DFT results

| crystal | space group | system | method | remark | result |
|---|---|---|---|---|---|
| BeCd3Te2Se2 | Cmm2 | - | DFT (PBEsol) | doubtful | directional harmonic mean hole mass ⟨1/mh*⟩⁻¹ 0.549 m0 |
| ordered Mg0.5Hg0.5O | P63/mmc, no. 194 | - | MS0 | - | directional harmonic mean hole mass ⟨1/mh*⟩⁻¹ 1.463 m0 |
| monoclinic magnesium tungsten oxide | - | - | r2SCAN meta-GGA | doubtful: two programs disagree under PBEsol | directional harmonic mean hole mass ⟨1/mh*⟩⁻¹ 3.997 m0 |
| GaNiTa | F-43m, no. 216 | - | MS-PBEl | doubtful: the gap is so narrow that the bands may be inverted | directional harmonic mean hole mass ⟨1/mh*⟩⁻¹ 0.176 m0 |
| CdMgS4SnZn | I-4, no. 82 | - | r2SCAN meta-GGA | - | directional harmonic mean hole mass ⟨1/mh*⟩⁻¹ 0.723 m0 |
| In8Ga4Sb9P3 | Fmm2 | - | HISS+SOC | - | directional harmonic mean hole mass ⟨1/mh*⟩⁻¹ 0.079 m0 |
| CsNaO4PTl | I-4, no. 82 | - | r2SCAN meta-GGA | doubtful | directional harmonic mean hole mass ⟨1/mh*⟩⁻¹ 5.269 m0 |
| NaAg3ZrSeS3 | R3m | - | r2SCAN meta-GGA | - | directional harmonic mean hole mass ⟨1/mh*⟩⁻¹ 0.738 m0; G_Hill 12.43 GPa; E_Hill 33.21 GPa; E_mix (ref. NaAg3ZrSe4 and NaAg3ZrS4, both P-43m) -1.184 meV atom⁻¹; Poisson's ratio νH in the Hill approximation 0.336; polycrystalline longitudinal sound velocity 3.395 km s⁻¹ |
| Li2Al2Se3Te | C2 | - | DFT (PBEsol) | - | directional harmonic mean hole mass ⟨1/mh*⟩⁻¹ 0.526 m0; G_Hill 15.80 GPa; E_Hill 41.41 GPa; Poisson's ratio νH in the Hill approximation 0.310; polycrystalline longitudinal sound velocity 3.951 km s⁻¹ |
| aluminium arsenate | C2221, no. 20 | - | r2SCAN meta-GGA | - | directional harmonic mean hole mass ⟨1/mh*⟩⁻¹ 2.684 m0 |
| AlNbO4 | I41md | - | SOGGA | - | directional harmonic mean hole mass ⟨1/mh*⟩⁻¹ 1.753 m0; relative energy E_rel (reference: C2/m structure) 58.20 meV atom⁻¹ |
| Cu2S2Se2SiZn | P1, no. 1 | - | r2SCAN meta-GGA | - | directional harmonic mean hole mass ⟨1/mh*⟩⁻¹ 0.477 m0 |
| monoclinic cadmium metasilicate | - | [010] axis strained uniaxially by +2% | mTASK | doubtful | directional harmonic mean hole mass ⟨1/mh*⟩⁻¹ 2.945 m0 |
| As2Br2O6Ti | P-3, no. 147 | - | rVV10 | doubtful | directional harmonic mean hole mass ⟨1/mh*⟩⁻¹ 2.248 m0 |
| Al2Ga2GeO8 | C2/m, no. 12 | - | DFT (PBEsol) | - | directional harmonic mean hole mass ⟨1/mh*⟩⁻¹ 3.550 m0; G_Hill 83.82 GPa; E_Hill 216.7 GPa; maximum zone-centre vibrational frequency of the computational cell 855.2 1/cm; E_mix (ref. Ga4GeO8 and Al4GeO8, both C2/m) 16.80 meV atom⁻¹; Poisson's ratio νH in the Hill approximation 0.293 |
| Cd2SeTe3Zn2 | Amm2, no. 38 | - | r2SCAN meta-GGA | - | directional harmonic mean hole mass ⟨1/mh*⟩⁻¹ 0.216 m0; median of the optical transition energies 4.807 eV |